Simulation summary

According to r2SCANh, NaAgAl2S4 in Pc has a volume of the conventional unit cell of 354.4 Å³ and a number of atoms in the cell of 16.
According to r²SCAN, TiSiO4 in Cmcm has a unit cell volume of 261.6 Å³, a number of atoms in the cell of 24 and a volume per atom of 10.90 Å³.
At the r²SCAN level, Ti1 W8 in #139 shows a cell volume V (Z = 2) of 285.5 Å³.
According to HSE06, Ni2 Ti1 Zn1 in #123 has a volume of the unit cell (Z = 1) of 50.53 Å³.